DFT results

Crystal & Symmetry & Functional & Result \\
\hline
Y6AlTe3Se2 & C2/m & r2SCAN+rVV10 & occupation n_4d per Y atom 2.1; DOS-weighted average of E − EF over occupied Y 4d states -3.07 eV; occupation n_3p per Al atom 2.5; DOS-weighted average of E − EF over occupied Al 3p states -1.27 eV; occupation n_5s per Te atom 1.6; DOS-weighted average of E − EF over occupied Te 5s states -12.59 eV \\
Ba2PdPt3Bi4 & P-4m2 & r2SCAN+rVV10 & occupation n_6s per Bi atom 1.8; DOS-weighted average of E − EF over occupied Bi 6s states -11.23 eV; occupation n_6p per Bi atom 3.5; DOS-weighted average of E − EF over occupied Bi 6p states -3.29 eV \\
C8H5ClO3 & P2_1/c & r2SCAN+rVV10 & occupation n_3p per Cl atom 5.0; band center ε_3p − E_VBM of occupied Cl states -2.77 eV \\
Y4C & P-3m1 & DFT (r2SCAN) & occupation n_4d per Y atom 1.9; DOS-weighted average of E − EF over occupied Y 4d states -1.29 eV; occupation n_2p per C atom 3.4; DOS-weighted average of E − EF over occupied C 2p states -2.04 eV \\